DFT results

| Compound | Space group | Theory | Remark | Result |
|---|---|---|---|---|
| lanthanum lutetium selenide (La₆LuSe₈) | Fm-3m | HSE | - | unit cell volume 1766 Å³; number of formula units Z 4; volume per atom 29.43 Å³ |
| Mo₂NbNi₃Ru₃W₃ | P-1 | r²SCAN | - | unit cell volume 167.8 Å³; number of atoms in the cell 12 |
| ordered Mg₀.₅Zn₀.₅O | Cmmm | GGA-PBEsol | - | unit cell volume 198.2 Å³; number of atoms in the cell 16 |
| cesium hafnium nitride (CsHf₆N₈) | P-3m1 | r2SCAN+rVV10 | - | unit cell volume 455.4 Å³; number of atoms in the cell 30; volume per atom 15.18 Å³ |
| In2AlGaTe4 | I-42m | WC | - | unit cell volume (16 atoms) 478.5 Å³ |
| SSe₂Te₅Zn₈ | Pm | Stillinger-Weber (force field) | - | unit cell volume 413.7 Å³; number of formula units Z 1 |
| ClF₃RbSb | Pbca | r²SCAN | - | unit cell volume 1023 Å³; number of formula units Z 8 |
| C₂N₃Nb₃Ti₂ | Amm2 | GGA-PBE | - | unit cell volume (20 atoms) 216.9 Å³ |
| As₂In₄NP | P3m1 | PET-OMAD-S (machine-learned potential) | - | unit cell volume (8 atoms) 193.0 Å³ |
| Mg-Al-Sn compound Mg₆AlSn | Amm2 | HISS | - | unit cell volume (16 atoms) 350.5 Å³; volume per atom 21.91 Å³ |
| AgAu6Sn2 | C2/m | r²SCAN | - | unit cell volume (Z = 2) 359.8 Å³ |
| FeF4 | Cmmm | rVV10 | not the ground state; doubtful: two programs disagree under rVV10 | unit cell volume (10 atoms) 126.4 Å³; volume per atom 12.64 Å³ |
| Bi2MnFeO6 | P21/c | PBE+U | - | unit cell volume 249.2 Å³; number of atoms in the cell 20 |
| TeS | P63mc | GGA-PBEsol | - | unit cell volume 154.0 Å³; number of atoms in the cell 4; volume per atom 38.49 Å³ |
| NiRhZn2 | Fm-3m | r²SCAN | - | unit cell volume 199.8 Å³; number of formula units Z 4 |
| Ta-Pt-Zn compound Ta₄Pt₅Zn | P4/mmm | r²SCAN | - | unit cell volume 157.6 Å³; number of atoms in the cell 10 |
| tungsten phosphide (WP₂) | Cmc2₁ | GGA-PBE | - | unit cell volume (Z = 4) 178.9 Å³ |
| tin lead zirconium oxide (SnPbZr₂O₆) | Pmm2 | GGA-PBE | - | unit cell volume (10 atoms) 149.1 Å³; volume per atom 14.91 Å³ |
| PSnTe₂Y₄ | Imma | HSE | - | unit cell volume 891.4 Å³; number of formula units Z 4 |
| vanadium arsenide (VAs) | I4₁md | optPBE-vdW | - | unit cell volume (8 atoms) 123.6 Å³; volume per atom 15.45 Å³ |
| CdCs₂Se₃SnTe | Cmm2 | HSE | - | unit cell volume 1162 Å³; number of atoms in the cell 32 |
| SiC7 | P-43m | GGA-PBEsol | - | unit cell volume 54.60 Å³; number of atoms in the cell 8; volume per atom 6.825 Å³ |
| Pd₃Se₇TaTe | Pm | rVV10 | - | unit cell volume 274.3 Å³; number of formula units Z 1; volume per atom 22.86 Å³ |
| Ti-Nb-W-Ag compound TiNbWAg | Pmmm | rev-vdW-DF2 | - | unit cell volume 67.14 Å³; number of atoms in the cell 4; volume per atom 16.78 Å³ |